{"formula": "inverse perovskite Ti3InN (100) grown on hexagonal InN (11-20)", "xc": "r2SCAN+rVV10", "shortest distance across [Å]": 1.85, "interface dipole [eV]": -0.79}